Computed values

BeHgTe2 [P-4m2] / r²SCAN+rVV10 / splitting of the top two valence bands 0.00 eV